DFT results

1. SrAuO2 in C2/m: r2SCAN lowest q = 0 optical phonon frequency ν_opt (minus sign if imaginary) 60.51 cm⁻¹, isotropically averaged linear thermal expansion coefficient (TEC) at 300 K 9.333 10⁻⁶/K, macroscopic Grüneisen parameter at 300 K 1.164, C_p at 300 K 85.28 J/(mol K), S at 298.15 K 111.68 J/(mol K)
2. Cu1 Ru1 Ti2 in Fm-3m, no. 225: r2SCAN lowest q = 0 optical phonon frequency ν_opt (minus sign if imaginary) 145.9 cm⁻¹, isotropically averaged linear thermal expansion coefficient (TEC) at 300 K 9.044 10⁻⁶/K, macroscopic Grüneisen parameter at 300 K 1.832, C_p at 300 K 96.52 J/(mol K), S at 298.15 K 126.76 J/(mol K)